Simulation summary

formula, symmetry, method, remark, total magnetic moment [μB/formula unit]
LaInN2, Pnma, r²SCAN, -, 0.00
Ti2TcO6, Imm2, r²SCAN, -, 0.00
rock-salt EuS, -, LDA, -, 6.9
Ge3Se4, P21/m, r²SCAN+rVV10, -, 0.00
SrIBr, P3m1, r²SCAN+rVV10, -, 0.00
Cu2S3, Fdd2, r²SCAN+rVV10, -, 0.00
LiMnPO4, Fdd2, PBE+U, not the ground state, 5.00
PtGe2, Pnnm, PBEsol, -, 0.00
RuZn5, Immm, r²SCAN, -, 0.00
Si2H3IF4, R3m, r²SCAN+D4, -, 0.00
CuAlGeSiP4, Pc, r²SCAN, -, 0.00
BaAl2Te4, I422, r²SCAN+rVV10, -, 0.00
Rb3Y2UTe6, C2/m, r²SCAN+rVV10, -, 3.0
HfRe3N6, P63/mcm, PBEsol, -, 0.00
ZnCr3O(PO4)3, P21/m, r²SCAN+U, -, 3.0
Mn3CuV4O12, R-3, PBE+U, another spin order may be lower, 18.0
Sr4Mn2NCl9, I-42m, r²SCAN+U+rVV10, -, 0.00
B2 ZrIr, -, r²SCAN, -, 0.00
RbTaNb2O8, C2/c, r²SCAN+rVV10, -, 0.00
Mg3Ag6Ga, P21/m, r²SCAN, -, 0.00
TaCo6Al5, Cmmm, r²SCAN, -, 0.00
TaNbO5, Cc, r²SCAN+rVV10, -, 0.00
ScRh6GeP3, P-6, r²SCAN, -, 0.00
PtV5Te12, Cm, r²SCAN+rVV10, -, 7.55